| Crystal | Space group | Method | Result |
|---|---|---|---|
| CoIn6Bi2 | P-62m | r2SCAN+rVV10 | mean Bader charge (Co) -0.53 e; mean Bader charge (In) 0.20 e; mean Bader charge (Bi) -0.34 e |
| Pb2CdCl6 | Pnnm | r2SCAN+rVV10 | mean Bader charge (Pb) 1.35 e; mean Bader charge (Cd) 1.23 e; mean Bader charge (Cl) -0.65 e |
| TiCu6Zn6 | Immm | r2SCAN | mean Bader charge (Ti) 1.35 e; mean Bader charge (Cu) -0.27 e; mean Bader charge (Zn) 0.05 e |
| Ba2SnVO6 | I4/mmm | r2SCAN+U | mean Bader charge (Ba) 1.58 e; mean Bader charge (Sn) 2.55 e; mean Bader charge (V) 2.22 e; mean Bader charge (O) -1.32 e |
| K3Hg2CdF9 | P-3m1 | r2SCAN | mean Bader charge (K) 0.92 e; mean Bader charge (Hg) 1.31 e; mean Bader charge (Cd) 1.51 e; mean Bader charge (F) -0.77 e |
| NaLuZn2F8 | I422 | r2SCAN | mean Bader charge (Na) 0.91 e; mean Bader charge (Lu) 2.38 e; mean Bader charge (Zn) 1.52 e; mean Bader charge (F) -0.79 e |
| Fr4Sr3F10 | I4/mmm | r2SCAN | mean Bader charge (Fr) 0.92 e; mean Bader charge (Sr) 1.69 e; mean Bader charge (F) -0.88 e |
| Ag2Au6Sb | C2/m | r2SCAN | mean Bader charge (Ag) 0.27 e; mean Bader charge (Au) -0.18 e; mean Bader charge (Sb) 0.53 e |
| YbAgF4 | I4/mcm | r2SCAN | mean Bader charge (Ag) 0.83 e; mean Bader charge (Yb) 2.32 e; mean Bader charge (F) -0.79 e |
| Am2TiO4 | I4/mmm | r2SCAN+U | mean Bader charge (Am) 1.64 e; mean Bader charge (Ti) 2.21 e; mean Bader charge (O) -1.37 e |
| Ba3Ag4As4 | Immm | r2SCAN+rVV10 | mean Bader charge (Ba) 1.28 e; mean Bader charge (Ag) -0.04 e; mean Bader charge (As) -0.92 e |
| CsRbGeSe3 | C2/m | r2SCAN+rVV10 | mean Bader charge (Cs) 0.80 e; mean Bader charge (Rb) 0.82 e; mean Bader charge (Ge) 1.04 e; mean Bader charge (Se) -0.89 e |